According to MS2, NiAs-type ZrTe in P6₃/mmc, No. 194 (remark: doubtful: it includes the strain energy of another functional's geometry) has an energy relative to the I41md structure of 47.94 meV/atom.